Computed values

## Au<sub>2</sub>In<sub>2</sub>Mg<sub>5</sub>Pd (P4/mbm)
r²SCAN results
calculated energy band gap: 0.0 eV

## Cl<sub>2</sub>MgZn (C2/m)
HSE03 results
calculated energy band gap: 1.4 eV

## Pt<sub>3</sub>Rb<sub>2</sub>Te<sub>4</sub> (Fmmm)
r²SCAN+rVV10 results
calculated energy band gap: 0.8 eV

## Ga3NP2 (Imm2), +1.6% biaxial strain in the (001) plane
MS-PBEl results
calculated energy band gap: 0.5 eV

## AlHKSb (R3m)
r²SCAN+D4 results
calculated energy band gap: 2.1 eV

## BiCuTe<sub>2</sub> (Pnma)
HSE06 results
calculated energy band gap: 0.8 eV

## FeSi-type osmium monosilicide (P2<sub>1</sub>3)
r²SCAN results
calculated energy band gap: 0.6 eV
observed: band gap = 0.34 eV (cubic FeSi type, 300 K)

## AuBi<sub>4</sub>Pd<sub>2</sub> (R-3m), (10-11)-oriented surface, 7.8 Å thick film
HISS results
calculated energy band gap: 0.0 eV

## CdLiO<sub>5</sub>Pu (C2/c)
r²SCAN results
calculated energy band gap: 1.5 eV

## Ag<sub>2</sub>Ba<sub>2</sub>GaPbZn<sub>4</sub> (C2)
SOGGA results
calculated energy band gap: 0.0 eV

## Al<sub>5</sub>Mn (P-62m), (0001) biaxial strain, ε = +0.5%
SCAN results
calculated energy band gap: 0.0 eV

## AlGa<sub>2</sub>SbTe<sub>6</sub> (P1)
r²SCAN+rVV10 results
calculated energy band gap: 0.9 eV